{"compound": "RhAgP2O8", "space_group": "C2/m", "system": "+1% biaxial strain in the (001) plane", "method": "r2SCAN meta-GGA", "unit cell dimension a [angstrom]": 8.048, "b lattice parameter [angstrom]": 5.260, "cell parameter along the c axis [angstrom]": 6.889, "calculated density [g/cm³]": 4.572, "⟨d_NN⟩ [angstrom]": 1.615, "shortest center-to-vertex distance in the O coordination polyhedron [angstrom]": 1.503}
{"compound": "NiPt2", "space_group": "Cmcm, orthorhombic", "method": "r2SCAN meta-GGA", "DOS at E_F with SOC [per eV per atom]": 1.03, "cohesive energy with SOC [eV per atom]": 5.04}
{"compound": "Y3MgZn4", "space_group": "R-3m, rhombohedral", "method": "r2SCAN meta-GGA", "K_0 [GPa]": 63}
{"compound": "LaRuIrP2", "space_group": "I-4m2, tetragonal", "method": "r2SCAN meta-GGA", "unscreened Drude plasma energy [eV]": 4.06, "minimum principal-axis bare plasma energy ħω_p,min [eV]": 3.83, "lowest plasmon frequency [eV]": 8.77, "solar absorptivity of the opaque material [%]": 50, "light transmittance τ_v of a 10 nm layer [%]": 29, "width of the hyperbolic region [eV]": 0.00}
{"compound": "ScIn2VO6", "space_group": "R3, rhombohedral", "method": "r2SCAN+U", "NN V–O separation [angstrom]": 2.01, "NN Sc–O separation [angstrom]": 2.05, "NN In–O separation [angstrom]": 2.12}
{"compound": "ScCoIn2", "space_group": "Cmcm, orthorhombic", "method": "r2SCAN meta-GGA", "Bader partial charge averaged over Sc sites [e]": 1.47, "Bader partial charge averaged over Co sites [e]": -0.84, "Bader partial charge averaged over In sites [e]": -0.31}
{"compound": "Nb2Ru5SiB2", "space_group": "P4/mbm, tetragonal", "method": "r2SCAN meta-GGA", "ε′(633 nm)": 20, "ε″(633 nm)": 27}
{"compound": "Hf2TiNbN", "space_group": "P4/mmm, tetragonal", "method": "r2SCAN meta-GGA", "ε_2^inter(3 eV)": 16, "ε_2^inter(5 eV)": 7.8}
{"compound": "CoAuS2", "space_group": "R-3m, rhombohedral", "system": "n-type conduction", "method": "r2SCAN with spin–orbit coupling", "remark": "The undoped crystal's own electrons and holes change the coefficient by 10 μV/K or more up to 10¹⁹ per cm³ at 600 K and up to 10²⁰ at 900 K, and the second set's often at heavier doping and lower temperature too. Those values hang on the gap, and on giving electrons and holes the same relaxation time. r2SCAN usually makes a gap too narrow. HSE06 gives these bands a gap of 1.19 eV", "Seebeck coefficient S at T = 600 K and doping concentration 1e+18 cm⁻³ [μV/K]": -351, "Seebeck coefficient S at T = 600 K and doping concentration 1e+19 cm⁻³ [μV/K]": -465, "Seebeck coefficient S at T = 600 K and doping concentration 1e+20 cm⁻³ [μV/K]": -286, "Seebeck coefficient S at T = 600 K and doping concentration 1e+21 cm⁻³ [μV/K]": -126}
{"compound": "Tl2Zr3OF12", "space_group": "R-3m, rhombohedral", "method": "r2SCAN meta-GGA", "clamped-ion dielectric permittivity ε(∞)": 2.96, "ionic dielectric constant ε_ion": 12.6, "refractive index (RI)": 1.72, "optical birefringence": 0.003, "sub-bandgap reflectance": 0.070, "α_e [Å³ per formula unit]": 24.3}
{"compound": "YPt2Sn", "space_group": "P2_1/m, monoclinic", "method": "r2SCAN meta-GGA", "volume-specific absorption cross-section σ_abs/V of a small sphere in H₂O (400–700 nm) [μm²/μm³]": 19, "volume-specific absorption cross-section σ_abs/V of a small sphere in H₂O (700–1350 nm) [μm²/μm³]": 4.5}
{"compound": "melt-quenched amorphous SiO0.068N1.288", "method": "r2SCAN+rVV10", "remark": "a learned potential made the glass; this method failed its lab check; its conductivities tend to be low", "Allen–Feldman thermal conductivity κ_AF at T = 600 K [W/mK]": 1.91}
{"compound": "Ge4O2SBr2", "space_group": "C2/m", "method": "GW (G0W0@HSE06)", "calculated VBM–CBM gap [eV]": 2.1}
{"compound": "KBa4Sb3O", "space_group": "I4/mcm, tetragonal", "method": "r2SCAN meta-GGA", "net magnetization [μB/atom]": 0.0}
{"compound": "Sc6Sn2CO", "space_group": "Fm-3m", "method": "r2SCAN meta-GGA", "K_0 [GPa]": 106}
{"compound": "NaUO3", "space_group": "Pnma", "method": "r2SCAN+U", "vibrational free energy at 50 K [meV per atom]": 50, "vibrational free energy at 100 K [meV per atom]": 48, "vibrational free energy at 200 K [meV per atom]": 35, "vibrational free energy at 298 K [meV per atom]": 13, "vibrational free energy at 600 K [meV per atom]": -92, "vibrational free energy at 1000 K [meV per atom]": -290}
{"compound": "Hf3PtSe8", "space_group": "P-3m1, trigonal", "method": "r2SCAN+rVV10", "remark": "doubtful: it includes the strain energy of another functional's geometry", "heat of formation [eV per atom]": -1.3}
{"compound": "CsMnH3", "space_group": "P63/mmc", "method": "r2SCAN meta-GGA", "mean Bader basin volume V_Bader of Cs [Å³]": 39.7, "mean Bader basin volume V_Bader of Mn [Å³]": 13.0, "mean Bader basin volume V_Bader of H [Å³]": 12.7}
{"compound": "Tl3ScSb2Se6", "space_group": "C2/m, monoclinic", "method": "r2SCAN+rVV10 shifted to the HSE06 gap", "refractive index extrapolated to infinite wavelength": 3.83, "clamped-ion dielectric permittivity ε(∞)": 14.7, "real part of the complex refractive index at 589 nm": 5.33, "Δn(λ → ∞)": 0.027, "birefringence Δn at 589 nm": 0.538, "direct-transition absorption onset at α = 1 × 10⁴ cm⁻¹ [eV]": 1.58}
{"compound": "La3SI7", "space_group": "P3m1, trigonal", "method": "r2SCAN+rVV10", "VBM-referenced center of mass of the occupied I 5p partial DOS [eV]": -1.13}
{"compound": "ZnWO4", "space_group": "P2/c", "method": "HSE06 hybrid DFT", "shortest center-to-vertex distance in the O coordination polyhedron [angstrom]": 1.787, "largest O–ligand distance in the first coordination shell [angstrom]": 2.130}
{"compound": "KAcSiSe4", "space_group": "P2_1/m, monoclinic", "method": "r2SCAN+rVV10", "number of 4p electrons per selenium atom in filled states": 4.6, "VBM-referenced center of mass of the occupied Se 4p partial DOS [eV]": -1.86}
{"compound": "weberite-type Y3TaO7", "space_group": "C222_1, orthorhombic", "system": "titanium replacing tantalum, under the most favorable growth conditions for the defect", "method": "r2SCAN with HSE06 band edges", "remark": "further charges may be stable", "E_form at the VBM (q = +1) [eV]": 0.37, "E_form at the VBM (q = 0) [eV]": 1.25, "E_form at the VBM (q = -1) [eV]": 2.19, "E_form at the VBM (q = -2) [eV]": 6.51}
{"compound": "BaSb", "space_group": "P-62m", "system": "electrons", "method": "r2SCAN with spin–orbit coupling", "remark": "The undoped crystal's own electrons and holes change the coefficient by 10 μV/K or more up to 10¹⁹ per cm³ at 600 K and up to 10¹⁹ at 900 K, and the second set's often at heavier doping and lower temperature too. Those values hang on the gap, and on giving electrons and holes the same relaxation time. r2SCAN usually makes a gap too narrow. HSE06 gives these bands a gap of 0.50 eV", "(S²σ/τ)_max at T = 300 K [×10¹⁰ W/(m K² s)]": 18, "(S²σ/τ)_max at T = 600 K [×10¹⁰ W/(m K² s)]": 46, "(S²σ/τ)_max at T = 900 K [×10¹⁰ W/(m K² s)]": 77}